| Compound | Space group | Method | Volume of the unit cell [Å³] | Number of formula units Z |
|---|---|---|---|---|
| Cu₂SrLiP₂ | P3̄m1 | r2SCAN | 98.70 | 1 |